formula  space group  functional  average osmium spin moment with its induced spin polarisation included [μB]
Na6OsO6  R-3  r²SCAN  2